Computed values

formula & symmetry & method & remark & net magnetic moment [μB per formula unit] \\
\hline
Fe$_2$CoNi & F222 & vdW-DF-cx & another spin order may be lower & 7.21 \\
Cs$_2$NaAsF$_6$ & Fm$\bar{3}$m & r2SCAN meta-GGA & - & 0.00 \\